- KAgMg2F6 (space group I-42m, No. 121): DFT-r2SCAN magnetic moment 0.00 μB/formula unit
- LaMn4S8 (space group R-3m, No. 166): DFT-r2SCAN total magnetic moment 5.09 μB per formula unit
- Ni3Sn2Si2 (space group P21/m): DFT-r2SCAN magnetic moment per formula unit 0.00 μB
- Sr7Ti6Ir2VO24 (space group P1): DFT-HSE06 (remark: the magnetic order is undecided) total magnetic moment per formula unit 1.00 μB
- Lu(CN2)F (space group Pmmm, No. 47): DFT-r2SCAN magnetic moment 0.00 μB per formula unit
- MnRh2NiAl4 (space group Cmmm, No. 65): DFT-PBEsol (remark: another spin order may be lower) total magnetic moment 0.98 μB/formula unit
- KTaB2O6 (space group Pmn21): r2SCAN+rVV10 magnetic moment 0.00 μB/formula unit
- Ba2FeTeO6 (space group Fm-3m, No. 225): DFT-PBEsol (remark: another spin order may be lower) magnetic moment 4.14 μB/formula unit
- Pb2CrF6 (space group P-1, No. 2): r2SCAN+U net moment per formula unit 0.00 μB
- YInSe2 (space group R-3m, No. 166): rev-vdW-DF2 magnetic moment 0.00 μB per formula unit
- Cu13Ta4Nb8O36 (space group C2/m, No. 12): DFT-r2SCAN net magnetic moment 0.99 μB per formula unit
- NbPt3Si (space group P-4m2, No. 115): DFT-r2SCAN total spin moment 0.00 μB/formula unit
- SrCaIr2Fe2Ge4 (space group C222): DFT-r2SCAN (remark: another spin order may be lower) net moment 5.37 μB per formula unit
- sodium orthothioborate (space group C2/c, No. 15): DFT-r2SCAN total magnetic moment 0.00 μB per formula unit
- Ti2VF9 (space group P2/m, No. 10): r2SCAN+U magnetic moment 0.00 μB/formula unit
- V5MnCo4 (space group P4/mmm, No. 123): DFT-r2SCAN (remark: doubtful; another spin order may be lower) net moment 7.78 μB/formula unit
- Pd3In (space group Pm-3m, No. 221): DFT-r2SCAN total magnetic moment per formula unit 0.00 μB
- HfZrTi2Mn2Ru2 (space group P-4m2, No. 115): DFT-r2SCAN (remark: doubtful; another spin order may be lower) total spin moment 1.37 μB per formula unit
- Ta6PtSn (space group Pm-3): DFT-r2SCAN net magnetic moment per formula unit 0.74 μB
- Sc2Co17C2 (space group C2/m, No. 12): DFT-r2SCAN net moment 28.69 μB per formula unit
- Rb2BaPaS4 (space group P2/m): r2SCAN+rVV10 net moment 1.00 μB per formula unit
- MnFeNi2 (space group Pmmm, No. 47): DFT (LDA) (remark: not the ground state) magnetic moment 4.60 μB per formula unit
- Y7Al2Te2 (space group Imm2, No. 44): DFT-r2SCAN net moment 0.00 μB per formula unit
- CoCrS2 (space group R-3m, No. 166): DFT-PBE net moment per formula unit 0.00 μB